At the DFT (r2SCAN) level, C in place of Si at the interface of Er3Si5(0001) on Si(111) (1.3×10¹⁴ per cm²) (remark: another sort of site lies lower; an idealized interface; this method failed its lab check) shows an energy on the substitutional site in the interior of Si relative to the main interface site of 0.06 eV, a substitutional dopant energy in the sixth silicon atomic layer from the interface, referenced to the primary interface site of 0.05 eV, an E(Si site, 3rd atomic layer of Si) − E(main interface site) of 0.00 eV, an energy on the substitutional site in the first atomic layer of Si relative to the main interface site of 0.57 eV, an energy of an interstitial at the interface relative to the main interface site of -0.37 eV and an E(Si site, 2nd Er3Si5 atomic layer) − E(main interface site) of 0.56 eV. According to hybrid DFT (HSE06), bismuth replacing germanium or silicon at the interface of Si0.5Ge0.5 grown on (001)-oriented germanium (1.55×10¹⁴ per cm²) (remark: the alloy is an ordered stand-in) has an energy on the substitutional site in the interior of Ge relative to the main interface site of 0.08 eV, an energy with respect to the main interfacial site when replacing germanium in the first atomic layer of Si0.5Ge0.5 of 0.00 eV, an E(Ge site, 2nd Si0.5Ge0.5 atomic layer) − E(main interface site) of 0.01 eV and a dopant energy on the Ge sublattice deep inside Si0.5Ge0.5, relative to the primary interface site of -0.03 eV. According to hybrid DFT (HSE06), Ga in place of Si at the interface of Er3Si5(11-21) on Si(001) (1.69×10¹⁴ per cm²) (remark: an idealized interface; the same calculation in r2SCAN failed its lab check) has an energy on the substitutional site in the interior of Si relative to the main interface site of 1.36 eV, an E(Si site, 3rd atomic layer of Si) − E(main interface site) of 0.99 eV, a ΔE vs. main interface site (Si site, 3rd atomic layer of Er3Si5) of 0.00 eV, an energy of an interstitial at the interface relative to the main interface site of 0.03 eV and a dopant energy on the Si sublattice deep inside Er3Si5, relative to the primary interface site of 0.18 eV. At the hybrid DFT (HSE06) level, Se_Si substitutional defect at the Si(111)-SiO2 interface, abrupt-interface model (1.95×10¹⁴ per cm²) (remark: another sort of site lies lower; energies inside the oxide are probably several eV too high; a lone dopant may differ; an idealized interface; this method failed its lab check) shows an energy on the substitutional site in the interior of Si relative to the main interface site of 0.89 eV, a dopant energy on the Si lattice site in the second Si atomic layer from the interface, relative to the primary interface site of 0.00 eV, an interface O-site substitution energy relative to the main interface site of -1.62 eV and a dopant energy on the Si sublattice deep inside SiO2, relative to the primary interface site of 7.99 eV. At the DFT (r2SCAN) level, N_Si at the TiSi(001)/Si(111) interface (1.95×10¹⁴ per cm²) (remark: another sort of site lies lower; the contact is strongly strained; a lone dopant may differ; an idealized interface; this method failed its lab check) shows an energy difference, interstitial in the Si interior minus principal interface site of 1.54 eV, an energy on the substitutional site in the interior of Si relative to the main interface site of 1.81 eV, a substitutional dopant energy in the sixth silicon atomic layer from the interface, referenced to the primary interface site of 1.76 eV, an E(Si site, 3rd atomic layer of Si) − E(main interface site) of 1.61 eV, an energy on the substitutional site in the first atomic layer of Si relative to the main interface site of 1.03 eV and an energy with respect to the main interfacial site when replacing silicon in the first atomic layer of TiSi of 0.00 eV. According to DFT (r2SCAN), the Br interstitial at the interface between Ge and the Si(110) substrate (1.59×10¹⁴ per cm²) (remark: another sort of site lies lower) has an energy difference, interstitial in the Ge interior minus principal interface site of 0.01 eV. At the DFT (r2SCAN) level, antimony substituted for germanium or silicon at the interface of Si0.5Ge0.5 grown on Si(001) (1.69×10¹⁴ per cm²) (remark: the alloy is an ordered stand-in) shows a dopant energy on the Si sublattice deep inside Si0.5Ge0.5, relative to the primary interface site of 0.07 eV and a dopant energy on the Ge sublattice deep inside Si0.5Ge0.5, relative to the primary interface site of 0.06 eV. At the hybrid DFT (HSE06) level, PtSi(001) contact to Si(001) with aluminum substituted for silicon at the interface (0.84×10¹⁴ per cm²) (remark: an idealized interface; the same calculation in r2SCAN failed its lab check) shows an energy on the substitutional site in the interior of Si relative to the main interface site of 2.23 eV, an E(Si site, 3rd atomic layer of Si) − E(main interface site) of 1.70 eV, a relative energy for Si-site substitution in the fourth PtSi atomic layer (main interface site = 0) of -0.01 eV and a dopant energy on the Si sublattice deep inside PtSi, relative to the primary interface site of -0.18 eV.